Computed values

## Co3Ru3Al5Ge in Cmmm, 2 + 2 superlattice
GGA-PBEsol results
mean bond length at the Ru site for 8-fold coordination: 2.551 Å